Computed values

NbC (space group P63/mmc) by anisotropic Eliashberg theory in r²SCAN => Tc (anisotropic Eliashberg, r2SCAN) 11.7 K [experiment: NbC (Fm-3m): superconducting temperature 10.3 K]
ScW₂C₃ (space group P6₃/mcm, no. 193) by anisotropic Eliashberg theory in r²SCAN => Tc (anisotropic Eliashberg, r2SCAN) 0.0 K